DFT results

| Compound | Symmetry | Theory | Result |
|---|---|---|---|
| monoclinic Pb5SnTe6 | C2/m, monoclinic | MACE-MPA-0 (machine-learned potential) | volume of the unit cell 839.2 Å³; number of formula units Z 2 |
| Pb2MnNbO6 | I212121 | r2SCAN+rVV10 | volume of the unit cell (40 atoms) 541.2 Å³ |